Calculated properties

Task: estimate the r²SCAN result for L21 DyAg₂In.
Answer: root mean square Fermi speed 0.75 ×10⁶ m/s, coupling weighted logarithmic mean phonon energy 7.6 meV, coupling weighted root mean square phonon energy 9.9 meV, lambda times mean square phonon energy 39 meV², phonon energy below which half of lambda lies 7.1 meV and highest phonon energy 18 meV